Simulation summary

Calculations on zinc-blende ZnSe with PET-MAD-S 1.6+D3(BJ) (machine-learned potential) yield a conventional cell volume (8 atoms) of 178.8 Å³. With r²SCAN, we obtain for ZrO2 (zirconia) (Pbcm) a conventional cell volume (12 atoms) of 133.4 Å³ and a volume per atom of 11.12 Å³. With r²SCAN, we obtain for LaZnTl (P63/mmc) a conventional cell volume of 157.3 Å³, a number of atoms in the cell of 6 and a volume per atom of 26.21 Å³. With r²SCAN, we obtain for W3Cr5 (Cmm2) a conventional cell volume of 211.7 Å³ and a number of formula units Z of 2. With MACE-MPA-0 (machine-learned potential), we obtain for In4AsPSb2 (I-4) a conventional cell volume of 507.6 Å³ and a number of atoms in the cell of 16. Calculations on Tl2TiBr2F4 (I4/mmm) with r²SCAN yield a conventional cell volume (18 atoms) of 400.9 Å³. With r2SCAN+U+rVV10, we obtain for LiMoO2 (R-3m) a conventional cell volume (hexagonal axes) of 119.8 Å³ and a number of atoms in the cell of 12. Calculations on RbTlIn2Se2 (P-1) with PET-MAD-S 1.6 (machine-learned potential) yield a conventional cell volume of 376.0 Å³ and a number of atoms in the cell of 12.